crystal, symmetry, method, result
PdAg, C2/m, r2SCAN, hull distance 8 meV atom⁻¹; cohesive energy per atom 3.55 eV per atom; DOS at the Fermi level 0.35 per eV per atom; bare Sommerfeld coefficient 1.66 mJ/(mol K²); ρ 11.12 g/cm3
ScCo3C, Pm-3m, r2SCAN, hull distance 84 meV atom⁻¹; cohesive energy per atom 5.34 eV per atom; DOS at the Fermi level 0.45 per eV per atom; bare Sommerfeld coefficient 5.30 mJ/(mol K²); ρ 6.90 g/cm3
YAl8, I4/mmm, r2SCAN, hull distance 123 meV atom⁻¹; cohesive energy per atom 3.74 eV per atom; DOS at the Fermi level 0.41 per eV per atom; bare Sommerfeld coefficient 8.64 mJ/(mol K²); ρ 3.17 g/cm3
Th2Tl, I4/mcm, r2SCAN, hull distance 3 meV atom⁻¹; cohesive energy per atom 4.82 eV per atom; DOS at the Fermi level 0.84 per eV per atom; bare Sommerfeld coefficient 5.91 mJ/(mol K²); ρ 11.84 g/cm3; formation energy with SOC -0.222 eV per atom
Ru2MnGa, P4/mmm, r2SCAN, hull distance 48 meV atom⁻¹; cohesive energy per atom 4.95 eV per atom; DOS at the Fermi level 0.62 per eV per atom; bare Sommerfeld coefficient 5.88 mJ/(mol K²); ρ 10.14 g/cm3
CaLa12In3, P4/mmm, r2SCAN, hull distance 45 meV atom⁻¹; cohesive energy per atom 3.79 eV per atom; DOS at the Fermi level 1.27 per eV per atom; bare Sommerfeld coefficient 47.7 mJ/(mol K²); ρ 6.22 g/cm3
ZrMn3, P1, r2SCAN, hull distance 47 meV atom⁻¹; cohesive energy per atom 3.93 eV per atom; DOS at the Fermi level 0.79 per eV per atom; bare Sommerfeld coefficient 7.48 mJ/(mol K²); ρ 6.63 g/cm3
PdIn5S8, F-43m, r2SCAN, hull distance 57 meV atom⁻¹; cohesive energy per atom 3.51 eV per atom; DOS at the Fermi level 0.34 per eV per atom; bare Sommerfeld coefficient 11.2 mJ/(mol K²); ρ 4.94 g/cm3